Computed values

## Zn2GaO2N (P63mc), (10-10) surface
r²SCAN+rVV10 results
surface ionization potential: 5.26 eV

## (110) LaScF6 surface (#225), top layer 2 F, then LaScF2, from the bulk band edges
DFT-HSE06 results
surface ionization potential: 11.34 eV